Calculated properties

Calculations on MgS (F-43m) with r²SCAN+U, scaled to measurement yield a photoluminescence (PL) emission energy of divalent manganese from r2SCAN with a Hubbard U correction of 2.39 eV.
Calculations on the calcium tin oxide Ca2Sn3O8 (R-3m) with r²SCAN+U, scaled to measurement yield a photoluminescence (PL) emission energy of divalent manganese from r2SCAN with a Hubbard U correction of 2.01 eV.